Computed values

At the PET-MAD-S 1.6 (machine-learned potential) level, In₆BiSb₂Te₂Se (C2/m, #12) (remark: doubtful: the cell and its end members may not have kept one structure) shows an enthalpy of mixing ΔH_mix from the C2/m end members In₆Sb₃Te₂Se and In₆Bi₃Te₂Se of -0.414 meV atom⁻¹.